DFT results

Q: What does r2SCAN give for monoclinic LaCm<sub>3</sub>(PO<sub>4</sub>)<sub>4</sub> (space group Cm)?
A: The unit cell volume is 631.7 Å³ and the number of atoms in the cell is 48.

Task: estimate the PBEsol result for trigonal Pd<sub>2</sub>NiAu (space group P3m1).
Answer: unit cell volume (Z = 1) 57.28 Å³

Task: estimate the r2SCAN result for hexagonal Ti<sub>3</sub>GeN<sub>2</sub> (space group P6<sub>3</sub>/mmc).
Answer: unit cell volume 139.2 Å³ and number of formula units Z 2

Task: estimate the r2SCAN result for YBiMgSiO6 (space group Pc).
Answer: unit cell volume 214.0 Å³ and number of formula units Z 2